BiSbO3 (space group No. 58) by r2SCAN+rVV10 -> specific heat c_v at 298 K 0.270 J/g·K